DFT results

Within DFT-r2SCAN, O8PbSn3 (Immm) is found to have a total magnetization of 0.00 μB per formula unit. Ga2O4Pb (Ama2) was studied in DFT-HSE06, where its magnetic moment equals 0.00 μB/formula unit. RbPd2As2 (Pnma) was studied in r2SCAN+rVV10, where its total spin moment equals 0.00 μB/formula unit. Al2Cl4Li2SSe (P2/c) was studied in r2SCAN+rVV10, where its net moment per formula unit equals 0.00 μB. Gd2Zn2O5 (Pna21) was studied in DFT-r2SCAN, where its net moment equals 0.00 μB/formula unit. Within DFT-r2SCAN, Co2MoTa3 (Fmm2) is found to have a total magnetic moment per formula unit of 0.00 μB. Zn4Re2Te5O26 (P-3) was studied in r2SCAN+rVV10, where its total magnetic moment per formula unit equals 0.00 μB. Co2HfPt2Zn2Zr (P-4m2) was studied in DFT-HSE06 (remark: another spin order may be lower), where its total magnetic moment per formula unit equals 2.02 μB. Co2F7K2 (C2) was studied in PBE+U (remark: another spin order may be lower), where its total magnetic moment equals 3.00 μB/formula unit. NiPd (R-3m) was studied in DFT-PBE, where its magnetic moment equals 1.07 μB per formula unit. HfSc (P-6m2) was studied in DFT-r2SCAN, where its net magnetic moment equals 0.2 μB per formula unit. Within DFT (LDA), MoRuCoAl (Pmmm) (remark: another spin order may be lower) is found to have a total magnetic moment per formula unit of 1.41 μB. Within PBEsol+SOC, C5CrSi2W2 (P3m1) (remark: another spin order may be lower) is found to have a net magnetic moment of 1.27 μB per formula unit. Lu3NiO6 (Cmc21) was studied in r2SCAN+U, where its total magnetic moment per formula unit equals 3.0 μB. Within DFT-r2SCAN, perovskite CdHfO3 is found to have a magnetic moment of 0.00 μB/formula unit. BaP2Zn2 (I4/mmm) was studied in DFT-r2SCAN, where its net magnetic moment equals 0.00 μB per formula unit. orthorhombic CrDyO3 was studied in r2SCAN+rVV10 (remark: 4f moments left out), where its total spin moment per formula unit equals 0.00 μB. high-pressure O3U was studied in DFT-r2SCAN, where its net moment equals 0.00 μB/formula unit. LiTl3Br6 (P-3m1) was studied in r2SCAN+rVV10, where its total magnetic moment per formula unit equals 0.00 μB. Within DFT-r2SCAN, BaAu2S2 (I41/amd) is found to have a total magnetization per formula unit of 0.00 μ_B. Ba2CoCu2O2Se2 (I4/mmm) was studied in DFT-r2SCAN (remark: doubtful: the run may have ended in a false, metastable or unconverged electronic or spin state; another spin order may be lower), where its total magnetic moment equals 2.69 μB per formula unit. P4TiW3 (Pm) was studied in DFT-r2SCAN, where its net moment per formula unit equals 0.00 μB. KNa2VO4 (I-42m) was studied in DFT-PBEsol, where its total spin moment equals 0.00 μB/formula unit. La3CoGa3Ge2 (P-62m) was studied in DFT-HSE06, where its net magnetic moment equals 0.69 μB per formula unit. CoFe4NiPd2 (P4/mmm) was studied in DFT-PBEsol (remark: another spin order may be lower), where its magnetic moment per formula unit equals 13.59 μB. BiPoU (I4/mmm) was studied in r2SCAN+rVV10, where its total spin moment per formula unit equals 0.00 μB. Within r2SCAN+rVV10, Cd2Cu3Zn (R-3m) is found to have a magnetic moment of 0.00 μB per formula unit. Within DFT-r2SCAN, Al2V3 (I4/mmm) is found to have a magnetic moment of 0.00 μB/formula unit. AlCo2Fe (P4/mmm) was studied in BLYP, where its net moment per formula unit equals 4.89 μB. Within r2SCAN+rVV10, B2Rh3Y (P6/mmm) is found to have a total magnetization of 0.00 μB per formula unit. orthorhombic antiperovskite Ba3GeO was studied in r2SCAN+rVV10, where its net moment per formula unit equals 0.00 μB. Hf3LiN4 (I4/mmm) was studied in DFT-r2SCAN, where its magnetic moment equals 0.00 μB/formula unit.